First-principles data

## hexagonal yttrium indium oxide (P63cm, no. 185), missing O atom (v_O), Wyckoff 6c, x = 0.31, y = 0, z = 0.1
r2SCAN with HSE06 band edges results
remark: further charges may be stable
unpaired electrons (charge +2): 0.00
unpaired electrons (charge +1): 1
unpaired electrons (charge 0): 0.00

## double perovskite lanthanum magnesium titanate, Ti on the Mg site (Ti_Mg)
r2SCAN with HSE06 band edges results
unpaired electrons (charge +2): 0.00
unpaired electrons (charge +1): 1
unpaired electrons (charge 0): 2
unpaired electrons (charge -1): 3

## WSeS (tungsten sulfoselenide) (P-6m2, no. 187), S on the W site (S_W), Wyckoff position 1d (1/3, 2/3, 0.5)
r2SCAN+rVV10 with HSE06 band edges results
unpaired electrons (charge 0): 0.00
unpaired electrons (charge -1): 1

## La2CuGaSe5 (Cmc21), N on Se's site, site 4a at 0 0.29 0.03
r2SCAN+rVV10 with HSE06 band edges results
unpaired electrons (charge 0): 1
unpaired electrons (charge -1): 0.00